Computed values

orthorhombic W2MoN3 in Amm2, no. 38 | PBE | cell volume V 123.9 Å³ | number of atoms in the cell 12 | volume per atom 10.32 Å³